formula; symmetry; functional; result
SbAuNiSn; P3m1; PBEsol; "unit cell volume 78.14 Å³; number of formula units Z 1"
PbPtO₂; Imma, no. 74; HSE06; "unit cell volume (Z = 4) 246.2 Å³; volume per atom 15.39 Å³"
Ca₂CuZnGeAs; P-6m2, no. 187; r2SCAN; unit cell volume (6 atoms) 124.3 Å³
AgIrTe₂; R-3m, no. 166; r2SCAN+rVV10; "conventional cell volume (hexagonal axes) 326.9 Å³; number of atoms in the cell 12"